Formula	Theory	Result
tetragonal TaRu (110) on top of monoclinic In₂Ge₂O₇ (111)	r²SCAN+rVV10	minimum atom–atom distance between film and substrate 2.08 Å; interface dipole potential step ΔV 0.334 eV
cubic Fe (110) on top of orthorhombic ScAlN₂ (110) [wurtzite (10-10)]	r²SCAN+rVV10	minimum atom–atom distance between film and substrate 1.95 Å; interface dipole potential step ΔV 2.30 eV
orthorhombic TiSi (001) on top of tetragonal HgCdTe₂ (100) [zincblende (110)]	r²SCAN+rVV10	minimum atom–atom distance between film and substrate 2.66 Å; interface dipole potential step ΔV -0.39 eV
monoclinic Lu₂WO₆ (100) on top of cubic BeSe (110)	r²SCAN+rVV10	minimum atom–atom distance between film and substrate 1.53 Å